First-principles data

Bi16CrTi15O56 (P-1, No. 2) / DFT (r2SCAN) / volume of the conventional unit cell: 1122 Å³ / number of formula units Z: 1
Co4Cu3Be2Al3 (P4/mmm, No. 123) / DFT (r2SCAN) / conventional cell volume (Z = 1): 127.7 Å³ / volume per atom: 10.64 Å³
Rh2InSi (Pmmn, No. 59) / DFT (r2SCAN) / unit-cell volume: 131.4 Å³ / number of atoms in the cell: 8
CeNiGe (P63/mmc) / DFT (PBEsol) / volume of the unit cell: 111.1 Å³ / number of formula units Z: 2